First-principles data

YAuTe2 (space group #38) by r²SCAN+rVV10 -> elastic constant (C44) 22.0 GPa, elastic constant (C55) 22.4 GPa, elastic constant (C66) 57.6 GPa
Ba3Ru2IrO9 (space group R-3m) by r²SCAN -> elastic constant (C11) 192 GPa, elastic constant (C12) 77.3 GPa, elastic constant (C13) 71.1 GPa, elastic constant (C33) 201 GPa, elastic constant (C44) 33.8 GPa, elastic constant (C14) 1.9 GPa
Ba6Mg11F34 (space group P-1) by r²SCAN -> elastic constant (C24) 7.5 GPa, elastic constant (C25) 4.2 GPa, elastic constant (C26) 9.4 GPa, elastic constant (C34) 1.1 GPa, elastic constant (C35) 12.6 GPa, elastic constant (C36) 2.0 GPa
BaMgAg2Au (space group #44) by r²SCAN -> elastic constant (C11) 63.2 GPa, elastic constant (C12) 37.8 GPa, elastic constant (C13) 48.6 GPa, elastic constant (C22) 62.9 GPa, elastic constant (C23) 44.8 GPa, elastic constant (C33) 74.3 GPa